DFT results

According to r²SCAN+rVV10, Y3S5 (P21) has a conventional cell volume (64 atoms) of 1352 Å³. At the vdW-DF3-opt2 level, ZrPdIn (P6_3/mmc) shows a conventional cell volume of 112.7 Å³ and a number of atoms in the cell of 6. At the LDA level, W3S2 (I4/mmm) shows a conventional cell volume (Z = 2) of 159.9 Å³. According to GGA-PBE, L12 NbZn3 has a conventional cell volume of 61.04 Å³ and a number of atoms in the cell of 4.